First-principles data

* AuGa2Se4 in P-42m: r2SCAN+rVV10 g(E_F) 0.50 per eV per atom
* Au5Zn2Ga2 in C2/m: r2SCAN g(E_F) 0.29 per eV per atom
* BaPtTaO6 in P312: r2SCAN g(E_F) 0.15 per eV per atom
* Sr2IrAuC in P4/mmm: r2SCAN g(E_F) 0.33 per eV per atom